DFT results

[r2SCAN meta-GGA] AlZnPS [No. 160]: modulus of rigidity = 44.0 GPa, Young's modulus = 112 GPa, Poisson ratio (ν) = 0.27, calculated density = 3.22 g/cm3, bulk modulus of elasticity = 83.0 GPa, universal elastic anisotropy index = 0.65
[r2SCAN meta-GGA] Al₂Pt₂NiCoTi₂ [No. 115]: net magnetic moment μ = 0.00 μB/atom
[r2SCAN with HSE06 band edges] CuAuGa₂O₄ (copper gold gallium oxide) [No. 187], Cr at the Cu position, optimal growth conditions for forming the defect: formation energy (EF = Eg/2) = 3.73 eV
[r2SCAN meta-GGA] Ni(110) surface, 4.9 Å thick (remark: doubtful: it includes the strain energy of another functional's geometry): surface energy σ = 2.55 J/m² [measured: Ni (Fm-3m): mean surface energy 1.82 J/m²]
[HSE06 hybrid DFT] Na3VO2(HIO6)·5H2O [P-1]: calculated smallest direct gap = 4.57 eV, calculated fundamental gap including spin–orbit effects = 4.57 eV, calculated minimum direct band gap with spin-orbit coupling = 4.57 eV
[r2SCAN meta-GGA] Pd-Bi compound Pd₈Bi [No. 139]: bulk modulus B = 166 GPa
[r2SCAN meta-GGA] Cu₂Si (copper silicide) [No. 71], (001) surface plane, terminated by half a layer of Si, with Cu beneath: work function = 4.85 eV
[SOGGA] Ba-Au-Ga compound BaAuGa₂ [No. 63]: mean density of states in a window of roughly ±0.2 eV centred on EF = 0.393 states/eV per atom